Computed values

LiMn(CO3)2 (P-1) | r²SCAN+U | net moment per formula unit: 0.00 μB
Hf₇Nb₂N₉ (Fm-3m) | PBEsol | net moment per formula unit: 0.00 μB
Ni2ZnSi (P21) | r²SCAN | net moment per formula unit: 0.00 μB
VMo₄S₄Se₆ (P3m1) | rev-vdW-DF2 | net moment per formula unit: 0.31 μB
Mg₃VO₄ (Cmmm) | HSE06 | net moment per formula unit: 0.00 μB
MoReTe₄ (P-6m2) | rev-vdW-DF2 | net moment per formula unit: 0.37 μB
Ca₂₅Mg₇O₃₂ (Fmmm) | r²SCAN0 | net moment per formula unit: 0.00 μB
Cu₂Bi₄Te (R-3m) | r²SCAN+rVV10 | net moment per formula unit: 0.00 μB
TlSbSeS (P2₁/m) | vdW-DF3-opt2 | net moment per formula unit: 0.00 μB
LaMnSbO₆ (P312) | r²SCAN | net moment per formula unit: 0.00 μB
KLaMoO₄ (I4mm) | PBEsol (remark: another spin order may be lower) | net moment per formula unit: 1.38 μB
SnO2 (I4/m) | r²SCAN+rVV10 | net moment per formula unit: 0.00 μB
Dion–Jacobson RbCa₂Ta₃O₁₀ | HSE06 | net moment per formula unit: 0.00 μB
FeTa₂O₆ (C2/m) | sX-LDA (remark: another spin order may be lower) | net moment per formula unit: 4.00 μB
ZrVSe₄ (P2/m) | vdW-DF-C09 | net moment per formula unit: 1.11 μB
Ti₃ReC₄ (R-3m) | r²SCAN | net moment per formula unit: 0.00 μB
Li₂GeF₆ (P-31m) | r²SCAN | net moment per formula unit: 0.00 μB
VO₂(IO₃) (Cc) | r²SCAN+D4 | net moment per formula unit: 0.00 μB
CsPt4Sb2 (Cmmm) | r²SCAN+rVV10 | net moment per formula unit: 0.00 μB
ZrTe4 (P4/mcc) | optB86b-vdW | net moment per formula unit: 0.00 μB
Mg₃Co₂In₇ (C2/c) | r²SCAN | net moment per formula unit: 1.25 μB
Sr₅Mn₅O₁₃ (P4/m) | r²SCAN+U | net moment per formula unit: 0.00 μB
VBr₂ (P-3m1) | r²SCAN+rVV10 (remark: other calculations of this phase find no net moment) | net moment per formula unit: 3.0 μB
Pb3Te4 (R-3m) | r²SCAN+rVV10 | net moment per formula unit: 0.00 μB